First-principles data

* Ti2Pd2GeSi [Pmc21]: AM05 (remark: doubtful: it includes the strain energy of another functional's geometry) formation energy from the elements -0.86 eV per atom